Compound, Symmetry, System, Theory, Remark, Result
Ba₂CaSb₂, "Ibam, no. 72", -, r²SCAN+rVV10, -, "number of 5p electrons per barium atom in filled states 6.0; barium 5p band centre (filled states only, valence band top at zero) -13.74 eV; number of 5s electrons per antimony atom in filled states 1.8; antimony 5s band centre (filled states only, valence band top at zero) -8.08 eV; number of 5p electrons per antimony atom in filled states 5.0; antimony 5p band centre (filled states only, valence band top at zero) -1.22 eV"
Si₂BP, "I4̄2d, no. 122", -, r²SCAN, -, ΔE(VB1–VB2) 0.00 eV
FeTa₂F₁₂, "P1̄, no. 2", -, r²SCAN+U+rVV10, -, highest phonon frequency ω_max 740 1/cm; highest Γ-point LO phonon wavenumber 739 1/cm; average phonon frequency 295 1/cm; Debye temperature θD from the average phonon frequency 565 K; max. phononic bandgap width 99 1/cm; energy of zero-point lattice vibrations 54.8 meV/atom
gamma-MoC, -, -, r²SCAN, -, "300 K resistivity of 8-nm-wide square nanowires from r2SCAN, corrected for spin-orbit interaction where applicable 22.3 uOhm cm; τ_Drude (300 K, r2SCAN, SOC-corrected where applicable) 33.4 fs; Ziman resistivity ρe-ph at T = 77 K (r²SCAN plus SOC correction, if any) 0.33 uOhm cm; ħω_p (r2SCAN, incl. any SOC correction) 4.17 eV; phonon-limited TCR at 300 K (r2SCAN, including any SOC correction) 0.543 % per K; r2SCAN electrical resistivity anisotropy ratio (max/min, including any SOC correction) 1.30"
RbLiZrS₃, "Cmcm, no. 63", -, r²SCAN, -, "hole effective mass along a 0.29 m₀; m*h,∥c 0.81 m₀; hole effective mass along the b axis 7.2 m₀"
Ba2AlSi, Amm2, -, GGA-PBEsol, -, B0 27 GPa
Y₃PtCd₂, "P3̄m1, no. 164", -, r²SCAN, -, calculated electronic band gap 0.00 eV
Fe₃NiRh₁₂, "P4/mmm, no. 123", -, r²SCAN + spin-orbit coupling, -, orbital moment per Ni atom (M ∥ c) 0.061 μ_B; orbital magnetic moment of nickel with spins along the a axis 0.068 μ_B
CrSn2F6, P-1, -, r²SCAN+U+rVV10, -, energy of exfoliation 20.6 meV/Å²; exfoliation energy E_exf 56 meV/atom; ionisation energy of the monolayer 4.44 eV
CaZn₂SeO₆, "R3̄, no. 148", cell parameters taken from CaZn₂TeO₆, r²SCAN+D3(BJ), -, lowest optical phonon frequency at Γ (imaginary shown as negative) 19.63 1/cm; average high-frequency dielectric constant 3.875; isotropically averaged refractive index n(λ → ∞) 1.968; birefringence Δn (ne − no) -0.172
SrWF₆, "P312, no. 149", -, r²SCAN, -, lowest optical phonon frequency at Γ (imaginary shown as negative) 45.58 1/cm
ScPSe₃S, "P1̄, no. 2", -, r²SCAN+rVV10, -, Bader volume averaged over Sc sites 11.1 Å³; Bader volume averaged over P sites 13.1 Å³; Bader volume averaged over Se sites 30.6 Å³; Bader volume averaged over S sites 30.3 Å³
IrSbTe, "P2₁3, no. 198", -, r²SCAN, -, enthalpy of formation -0.50 eV per atom
IrSnTe₄, "C2/m, no. 12", -, GGA-PBEsol, -, lowest optical phonon frequency at Γ (imaginary shown as negative) 56.51 1/cm
Zn₃SeTe₂, "I4̄m2, no. 119", -, Stillinger-Weber (force field), -, elastic tensor component C44 31.37 GPa; Poisson's ratio from the Hill-averaged bulk and shear moduli 0.320; longitudinal wave velocity of the polycrystalline aggregate 4.311 km s⁻¹; transverse acoustic velocity vT in polycrystalline form 2.217 km s⁻¹; Debye temperature derived from elastic moduli 247.9 K
La₅Mo₂O₁₂, "C2, no. 5", -, r²SCAN+U, -, enthalpy of formation -3.28 eV per atom
InGaN₂, "Pna2₁, no. 33", -, r²SCAN, -, enthalpy of formation -0.36 eV per atom
Ba3Sr2Pt, Immm, -, r²SCAN, -, average partial charge on barium by Bader partitioning 0.82 e; average partial charge on strontium by Bader partitioning -0.31 e; average partial charge on platinum by Bader partitioning -1.85 e
Sr₂Ag₃InAl₄, "P4̄m2, no. 115", -, r²SCAN, -, intraband plasma frequency 5.01 eV; root-mean-square Fermi velocity 7.10 ×10⁵ m/s; ρλ 14.3 ×10⁻¹⁶ Ω m²; lowest free-carrier plasma energy 3.96 eV; maximum Drude plasma frequency 5.46 eV; resistivity–mean free path product along the best axis 11.9 ×10⁻¹⁶ Ω m²
Y3Mg3IrCuAu, P-6, -, r²SCAN, -, principal EFG component Vzz at the Cu site 0.78 ×10²¹ V/m²; Cu quadrupolar asymmetry parameter ηQ 0.00; absolute value of the nuclear quadrupole coupling constant of copper 4.14 MHz; highest zero-field quadrupole resonance frequency of the Cu nuclei 2.07 MHz
Nb3B4, Immm, -, r²SCAN, -, d_max from B to its first coordination shell 1.841 Å
1L-MoS₂ in contact with Pt(100), -, -, r²SCAN+rVV10 with HSE06 band edges, "this method failed a lab check: a barrier's change between two contacts, against spectra", n-type Schottky barrier height 0.924 eV; p-type Schottky barrier height 1.154 eV
YFe3IrAs12, R-3, -, r²SCAN, -, E_hull (compound itself excluded from the hull) 25 meV/atom
Ho₆YSe₈, "Fm3̄m, no. 225", -, r²SCAN+rVV10, -, enthalpy of formation -2.10 eV per atom
(202̄5) Ta₅CN₄ surface, "P6̄m2, no. 187", -, r²SCAN, -, surface energy σ 3.02 J/m^2
Rh6IrGa, P4/mmm, -, r²SCAN, -, total DOS at the Fermi energy calculated with SOC 0.82 per eV per atom
LiRhSn4, I4/mcm, -, r²SCAN, -, N_4d(EF) of Rh in states/(eV·Rh atom) 0.32; N_5s(EF) of Sn in states/(eV·Sn atom) 0.065; N_5p(EF) of Sn in states/(eV·Sn atom) 0.15
Zr₂Ni₄GaSb, "P3̄m1, no. 164", "+2% strain along [11̄00], no Poisson relaxation", HSE, -, DOS near EF (about ±0.2 eV) 0.419 states/eV per atom; energy relative to the unstrained structure 4.901 meV/atom; uniaxial normal stress (compression negative) 5.109 GPa
C₄H₁₂N₁₄O₂, "P2₁/c, no. 14", -, r²SCAN + spin-orbit coupling, -, valence-band spin-splitting energy 0.00 meV; coefficient α of the SOC-induced valence-band spin splitting 0.00 eV Å; conduction-electron spin splitting 0.00 meV; conduction band spin splitting parameter αc 0.00 eV Å
Ca₅ZnO₆, "C2/m, no. 12", "Ca_Zn defect, optimal growth conditions for forming the defect", r²SCAN with HSE06 band edges, "further charges may be stable; Its formation energy is below zero at every Fermi level, so either the crystal takes up this defect in bulk, or a competing phase that would limit it isn't listed", defect formation energy at the valence band maximum (q = 0) -0.54 eV
Sc₄Ni₂Rh, "R3̄m, no. 166", -, r²SCAN, -, number of 3d electrons per scandium atom in filled states 1.9; centre of gravity of the occupied Sc 3d states with respect to the Fermi energy -1.98 eV; number of 3d electrons per nickel atom in filled states 8.9; centre of gravity of the occupied Ni 3d states with respect to the Fermi energy -2.20 eV; number of 4d electrons per rhodium atom in filled states 8.4; centre of gravity of the occupied Rh 4d states with respect to the Fermi energy -2.97 eV
MgCrO₃, "P1̄, no. 2", -, r²SCAN+U, -, modulus of rigidity 95.0 GPa; E 242 GPa; Poisson coefficient 0.27; density ρ 4.21 g/cc; bulk modulus (K) 175 GPa; Ranganathan–Ostoja-Starzewski anisotropy index 0.26